DFT results

Ti3C2 (#164) by DFT-PBEsol -> atomic volume 11.8 A^3/atom